{"formula": "pyrite-type ZnSe2", "xc": "the Wannier-Mott model (on r2SCAN's masses and permittivity)", "remark": "by the Wannier-Mott model", "calculated excitonic binding energy entering the optical bandgap [eV]": 0.03}
{"formula": "ZrSeS", "sg": "P3m1", "xc": "the Wannier-Mott model (on r2SCAN's masses and permittivity)", "remark": "by the Wannier-Mott model", "calculated excitonic binding energy entering the optical bandgap [eV]": 0.05}